[HSE] Sr3SbAs [Pmmn]: optical dielectric constant = 7.69, refractive index (RI) = 2.77, birefringence = 0.058, sub-gap reflectivity R = 0.221, α_el = 29.0 Å³ per formula unit
[r2SCAN and r2SCAN+rVV10] CaLa2Te4 [I-42d]: optical dielectric constant = 9.63, ionic dielectric constant ε_ion = 11.7, refractive index (RI) = 3.10, birefringence = 0.020, sub-gap reflectivity R = 0.263, α_el = 39.7 Å³ per formula unit
[r²SCAN] Li4MoO5 [P-1]: optical dielectric constant = 3.98, ionic dielectric constant ε_ion = 16.5, refractive index (RI) = 1.99, birefringence = 0.131, sub-gap reflectivity R = 0.110, α_el = 10.5 Å³ per formula unit
[r2SCAN and HSE06] RbCuPdF5 [Pnma]: optical dielectric constant = 2.51, ionic dielectric constant ε_ion = 3.17, refractive index (RI) = 1.59, birefringence = 0.084, sub-gap reflectivity R = 0.051, α_el = 9.67 Å³ per formula unit
[HSE] Ba3AlS4Br [Pnma]: optical dielectric constant = 4.35, refractive index (RI) = 2.09, birefringence = 0.033, sub-gap reflectivity R = 0.124, α_el = 31.7 Å³ per formula unit
[r2SCAN and r2SCAN+rVV10] GeSb4S7 [P-3m1] (remark: has imaginary modes): optical dielectric constant = 17.2, refractive index (RI) = 4.15, birefringence = 1.296, sub-gap reflectivity R = 0.374, α_el = 57.0 Å³ per formula unit, highest LO frequency of the IR-active modes = 282 1/cm
[r2SCAN+U+rVV10 and HSE06] Cs3MnBr5 [I4/mcm]: optical dielectric constant = 2.82, ionic dielectric constant ε_ion = 3.06, refractive index (RI) = 1.68, birefringence = 0.005, sub-gap reflectivity R = 0.064, α_el = 31.1 Å³ per formula unit
[r²SCAN] LiGaTi2O6 [C2/m]: optical dielectric constant = 4.43, frequency of the lowest-lying optic mode at the zone centre = -124 1/cm, highest zone-centre phonon wavenumber with the longitudinal-optical (LO) correction = 739 1/cm
[r²SCAN] TlIn2GaTe4 [I222]: optical dielectric constant = 11.89, frequency of the lowest-lying optic mode at the zone centre = -20 1/cm, highest zone-centre phonon wavenumber with the longitudinal-optical (LO) correction = 209 1/cm
[HSE] Dy2OS2 [P21/c]: optical dielectric constant = 5.54, refractive index (RI) = 2.35, birefringence = 0.082, sub-gap reflectivity R = 0.163, α_el = 13.8 Å³ per formula unit
[HSE] Na5MnO4 [Pmn21]: optical dielectric constant = 2.91, refractive index (RI) = 1.71, birefringence = 0.068, sub-gap reflectivity R = 0.068, α_el = 12.4 Å³ per formula unit
[HSE] Sr2C3 [Fdd2]: optical dielectric constant = 5.87, refractive index (RI) = 2.42, birefringence = 0.492, sub-gap reflectivity R = 0.173, α_el = 13.9 Å³ per formula unit
[HSE] Ba2GdMoO6 [C2/m]: optical dielectric constant = 4.63, refractive index (RI) = 2.15, birefringence = 0.021, sub-gap reflectivity R = 0.133, α_el = 19.8 Å³ per formula unit
[HSE] Cs4Ni3F10 [Cmce]: optical dielectric constant = 2.33, refractive index (RI) = 1.53, birefringence = 0.001, sub-gap reflectivity R = 0.043, α_el = 22.4 Å³ per formula unit
[r2SCAN+U+rVV10 and HSE06] CoSeO4·5H2O [P-1]: optical dielectric constant = 2.45, ionic dielectric constant ε_ion = 2.93, refractive index (RI) = 1.56, birefringence = 0.025, sub-gap reflectivity R = 0.049, α_el = 14.4 Å³ per formula unit
[PBE0] Ba3Hf2O7 [I4/mmm]: optical dielectric constant = 3.92, frequency of the lowest-lying optic mode at the zone centre = 64 1/cm, highest zone-centre phonon wavenumber with the longitudinal-optical (LO) correction = 692 1/cm